Simulation summary

At the DFT-r2SCAN level, Y4AsBiSb2 (Cmmm) (-1.2% biaxial strain in the (001) plane) shows a longest distance from Bi to its first shell of neighbours of 3.152 Å and a strain normal to the (001) plane of 0.821 %. At the DFT-r2SCAN level, Sc₆Bi₂SbTe₃ (No. 12) (biaxial ε_∥ = -4.5%, (001) plane) shows a longest distance from Bi to its first shell of neighbours of 2.924 Å and a strain normal to the (001) plane of 4.707 %.